Simulation summary

beta-sodium disulfide / r2SCAN with spin–orbit coupling / intrinsic Seebeck coefficient along the a axis at 900 K -476 μV/K / Seebeck tensor component Scc at 900 K without doping -442 μV/K